Calculated properties

compound & symmetry & theory & p-type zT_max at 600 K with κ_lat extrapolated from 300 K \\
\hline
BaZnS2 & Pnma & derived from AMSET without the carriers' screening of phonons (r²SCAN's bands fitted to HSE06's, with spin-orbit coupling), and from the phonons' Boltzmann equation (r²SCAN+rVV10) & 0.231 \\
Al2SiTe & I-42d & derived from AMSET without the carriers' screening of phonons (r²SCAN's bands fitted to HSE06's, with spin-orbit coupling), and from the phonons' Boltzmann equation (r²SCAN) & 0.205 \\